DFT results

| compound | symmetry | system | theory | remark | result |
|---|---|---|---|---|---|
| LaTi0.25Rh0.75O3 | Pnma | random alloy | r²SCAN+U | - | mean nearest-neighbor Ti–O bond distance 1.97 Å; mean nearest-neighbor Rh–O bond distance 2.09 Å |
| Fe3Ni20B6 | Fm-3m | - | r2SCAN | - | B-site V_zz 0.26 ×10²¹ V/m²; B quadrupolar asymmetry parameter η_Q 0.00; magnitude of C_Q(B) 0.251 MHz; highest NQR transition frequency for B 0.126 MHz |
| thallium bismuth neptunium selenide Tl3Bi2NpSe6 | C2/m, no. 12 | - | r²SCAN+rVV10 | - | energy above the hull (EAH) 3 meV/atom; cohesive energy per atom 3.56 eV per atom; ρ_calc 8.11 g/cm^3; SOC-corrected formation energy -0.692 eV per atom |
| La3AuSiSe7 | P6_3, no. 173 | - | r²SCAN and r²SCAN+rVV10 | - | ion-clamped dielectric constant 7.88; lattice contribution to the static dielectric constant 7.33; refractive index n 2.81; birefringence Δn 0.067; normal-incidence reflectance below the band gap 0.225; high-frequency polarizability α_∞ 51.2 Å³ per formula unit |
| Pr3NbO4Cl6 | P6_3/m, no. 176 | - | r2SCAN | - | Pr 5d orbital occupancy per atom 1.2; occupied Pr 5d band center relative to the valence band maximum -2.26 eV; Nb 4d orbital occupancy per atom 2.5; occupied Nb 4d band center relative to the valence band maximum -3.53 eV; O 2p orbital occupancy per atom 4.8; occupied O 2p band center relative to the valence band maximum -2.10 eV |
| InGa3P2Sb2 | Pm, no. 6 | - | PBEsol | - | heat of formation -0.14 eV per atom |
| Ca2ZnSi3 | Fmmm | - | r2SCAN | - | Bader volume averaged over Ca sites 14.3 Å3; Bader volume averaged over Zn sites 20.4 Å3; Bader volume averaged over Si sites 25.0 Å3 |
| lanthanum cobalt phosphide LaCoP | I4_1md, no. 109 | - | r2SCAN | doubtful: a missing or small moment may come from starting with too little spin, or none | D(E) averaged from about 0.2 eV below to about 0.2 eV above E_F 0.989 states/eV per atom |
| potassium rhenium fluoride KReF5 | C2/c, no. 15 | - | r2SCAN | - | DOS effective mass m_d* of the conduction band 8.8 m0; effective density of states in the conduction band at room temperature 6.6e+20 cm⁻³; energy difference from the first conduction band to the next with the same spin 0.32 eV; hole effective mass m_p* 48 m0; density-of-states mass m_d* for holes 21 m0; VB effective density of states at room temperature 2.4e+21 cm⁻³ |
| Ti4SiN3 | P63/mmc | - | isotropic Eliashberg theory in r²SCAN | - | T_c (iso. Eliashberg, r2SCAN) 6.7 K |
| RbZnPuTe3 | Cmcm | - | r²SCAN+rVV10 shifted to the HSE06 gap | - | refractive index n along [100] at λ = 589 nm 3.31; index of refraction for b-polarized light (589 nm) 2.55; real part of the refractive index for E ∥ c at 589 nm 2.94 |
| intermetallic BaMg2Ag2 | I4/mmm, no. 139 | - | r2SCAN | - | ω_p 4.78 eV; √⟨v_F²⟩ 6.91 ×10⁵ m/s; interconnect figure of merit ρλ 15.9 ×10⁻¹⁶ Ω m²; smallest principal plasma frequency 4.20 eV; maximum plasma frequency 5.04 eV; resistivity × MFP along the best axis 14.4 ×10⁻¹⁶ Ω m² |